La3BiCu2O8 in P4mm was studied in r2SCAN+U, where its V<sub>zz</sub> at the Bi nucleus equals -2.32 ×10²¹ V/m², its EFG asymmetry parameter η at the Bi site equals 0.00, its absolute value of the nuclear quadrupole coupling constant of bismuth equals 23.6 MHz and its highest pure quadrupole resonance frequency of bismuth equals 3.94 MHz.

Within r2SCAN+U, U<sub>3</sub>Rb<sub>3</sub>Ge<sub>2</sub>O<sub>13</sub> in P-62c is found to have a total magnetic moment per atom of 0.00 μ_B/atom.

Within DFT-r2SCAN, AlCu<sub>11</sub>Y in C2/m is found to have a reflectance (λ = 450 nm) of 59 %, a reflectance (λ = 550 nm) of 62 %, a reflectance (λ = 633 nm) of 73 % and a reflectance (λ = 650 nm) of 74 %.

Ca3Rh7B2 in R-3m was studied in DFT-r2SCAN, where its L* (CIELAB colour) equals 84, its CIE a* equals 1, its colour coordinate b* equals 12 and its colour coordinate C* (CIELAB) equals 12.

Within r2SCAN+rVV10, La<sub>8</sub>As<sub>3</sub>P<sub>3</sub>N in R-3m is found to have a distance between the nearest lanthanum and nitrogen atoms of 2.75 Å, a distance between the nearest lanthanum and phosphorus atoms of 2.98 Å and a distance between the nearest lanthanum and arsenic atoms of 3.03 Å.

RhLaCa<sub>2</sub>O<sub>6</sub> in P2<sub>1</sub>/c was studied in DFT-r2SCAN, where its La 5d orbital occupancy per atom equals 1.3, its centroid of the occupied La 5d PDOS (E<sub>F</sub> = 0) equals -3.19 eV, its La 4f orbital occupancy per atom equals 0.3, its centroid of the occupied La 4f PDOS (E<sub>F</sub> = 0) equals -2.10 eV, its Rh 4d orbital occupancy per atom equals 6.6 and its centroid of the occupied Rh 4d PDOS (E<sub>F</sub> = 0) equals -4.25 eV.

Within r2SCAN shifted to the HSE06 gap, WCd<sub>2</sub>AgO<sub>6</sub> in C2/m is found to have a n<sub>∞</sub> of 2.46, a high-frequency dielectric constant of 6.08, a birefringence Δn at long wavelengths of 0.424, a birefringence value (Δn) at λ = 589 nm of 0.719 and an optical absorption edge at 1 μm⁻¹ (direct transitions only) of 2.01 eV.

Within DFT-PBEsol, SnGaAg<sub>2</sub>Sr in Imm2 is found to have an average DOS within approximately ±0.2 eV of the Fermi level of 0.485 states/eV per atom, a Voigt–Reuss–Hill shear modulus of 23.95 GPa, a Young's modulus (Voigt–Reuss–Hill average) of 63.70 GPa, a Hill-averaged Poisson ratio of 0.330, a polycrystalline longitudinal sound velocity of 3.625 km s⁻¹ and a shear sound speed (polycrystalline) of 1.825 km s⁻¹.

TcLiRbCl<sub>6</sub> in P-31c was studied in r2SCAN+rVV10, where its mean local plus induced spin moment per Tc atom equals 3 μB.

Al<sub>2</sub>Te<sub>2</sub>Se in Imm2 was studied in r2SCAN+rVV10 and r2SCAN, where its position of the strongest Raman peak equals 106 1/cm, its percentage of the total Raman spectral area in the strongest line equals 45, its Raman efficiency dS/dΩ of the most intense line equals 2400 ×10⁻⁹ per cm per sr, its Raman efficiency (total) equals 5400 ×10⁻⁹ per cm per sr and its average electronic dielectric constant equals 6.44.

AuSe<sub>2</sub>Br in Cm was studied in r2SCAN+rVV10, where its DOS at E<sub>F</sub> with SOC equals 0.03 per eV per atom.

Within DFT-r2SCAN, Heusler TiCo<sub>2</sub>Si is found to have a real part of the dielectric function at 633 nm of 21 and an absorptive part ε<sub>2</sub> of the complex permittivity for 633 nm light of 7.1.

magnesium orthovanadate in Cmce (+3.6% uniaxial strain along [001], other dimensions held) was studied in DFT-PBEsol, where its minimum optical phonon frequency ω<sub>min</sub> at the Γ point (imaginary modes negative) equals 133.3 1/cm, its ⟨ε<sub>∞</sub>⟩ equals 3.766 and its directionally averaged long-wavelength refractive index equals 1.941.

Within DFT-r2SCAN, Fe<sub>3</sub>Y<sub>4</sub>C<sub>5</sub> in C2/m is found to have a total magnetic moment per atom of 0.00 μ_B/atom.

Within rVV10, Cr<sub>2</sub>TiS<sub>6</sub> in C2/m is found to have a crystallographic density D<sub>x</sub> of 3.484 g/cc, an average nearest-neighbor distance of 2.373 Å, a lattice parameter a of 12.44 Å, a lattice parameter b of 3.396 Å, a lattice constant c of 8.070 Å and a ∠(a, c) of the conventional cell of 105.7 degrees.

Within DFT-HSE06, Cr<sub>3</sub>NiLi<sub>2</sub>O<sub>8</sub> in R-3m is found to have a calculated band-gap energy of 0.89 eV.

Within r2SCAN+rVV10 with HSE06 band edges, cubic SrF<sub>2</sub>(111)/cubic ZrO<sub>2</sub>(110), coincidence cell 2 is found to have a valence-band edge of SrF<sub>2</sub> above that of ZrO<sub>2</sub> of -3.10 eV and a conduction-band edge of SrF<sub>2</sub> above that of ZrO<sub>2</sub> of 0.977 eV.

Within DFT-r2SCAN, the In<sub>2</sub>ZnAg<sub>2</sub>S<sub>5</sub> (010) surface in Cm (outermost layer In2ZnAg2S5, subsurface In2ZnAg2S5, from the bulk band edges) is found to have a surface IP of 5.55 eV.

AgCaF<sub>3</sub> in Pnma was studied in DFT-r2SCAN, where its Pugh's ductility index (B/G) equals 3.43, its longitudinal sound velocity v<sub>L</sub> equals 4.61 km s⁻¹, its transverse sound velocity equals 2.11 km s⁻¹, its v<sub>m</sub> equals 2.38 km s⁻¹, its Debye temperature (Θ<sub>D</sub>) equals 287 K and its glass limit of κ<sub>lat</sub> equals 0.81 W/(m·K).

Within r2SCAN+rVV10, ScKCs<sub>2</sub>Sb<sub>2</sub> in Ibam is found to have an energy above the hull (EAH) of 0.0 meV atom⁻¹, a cohesive energy of 2.87 eV per atom, a crystallographic density D<sub>x</sub> of 3.89 g/cc and an energy of formation including the spin-orbit interaction of -0.822 eV per atom.

GaBiO<sub>3</sub> in P4mm was studied in DFT-r2SCAN, where its P<sub>s</sub> equals 152 μC cm⁻², its upper bound on the polarization switching barrier equals 184 meV atom⁻¹, its upper limit on the depth of the polar energy well equals 184 meV atom⁻¹, its intrinsic coercive field E<sub>c</sub> (upper bound) equals 32.4 MV/cm and its E<sub>nonpolar</sub> − E<sub>polar</sub> equals 184 meV atom⁻¹.

MoTa<sub>2</sub>TiSr<sub>2</sub>O<sub>12</sub> in P3 was studied in DFT-HSE06, where its enthalpy of formation equals -2.90 eV per atom.

Dy(NO<sub>3</sub>)<sub>3</sub> in #14 was studied in r2SCAN+rVV10, where its average Bader charge of Dy equals 2.30 e, its average Bader charge of N equals 0.90 e and its average Bader charge of O equals -0.56 e.

Within DFT-r2SCAN, Ag<sub>2</sub>LiCl<sub>4</sub> in Imma is found to have a distance between the nearest silver and chlorine atoms of 2.46 Å and a distance between the nearest lithium and chlorine atoms of 2.49 Å.